Calculated properties

With DFT (r2SCAN), we obtain for Ta₄ZnSi (space group P4/mcc) a quadrupole coupling size (Zn) of 7.83 MHz, a highest NQR line (Zn) of 2.35 MHz, a field gradient Vzz (Si) of 4.17 ×10²¹ V/m² and a field gradient's asymmetry (Si) of 0.00.